DFT results

Formula & Symmetry & Case & Method & Mean lattice thermal conductivity at 300 K by the Boltzmann equation in r2SCAN [W/(m K)] & Lattice thermal conductivity in its worst direction at 300 K by the Boltzmann equation in r2SCAN [W/(m K)] & Ratio of the best direction's lattice thermal conductivity to the worst's at 300 K by the Boltzmann equation in r2SCAN & Mean width of the phonons, as a share of their frequency, at 300 K by the Boltzmann equation in r2SCAN [%] & Share of the lattice thermal conductivity that is tunnelling between modes at 300 K by the Boltzmann equation in r2SCAN [%] \\
\hline
rhombohedral AuO2Sc & R-3m & temperature: 300 & Boltzmann equation in r2SCAN & 17.57 & 15.43 & 1.42 & 1.65 & 0.82 \\
orthorhombic AgNaSb2 & Pna21 & temperature: 300 & Boltzmann equation in r2SCAN & 0.89 & 0.76 & 1.44 & 4.86 & 13.24 \\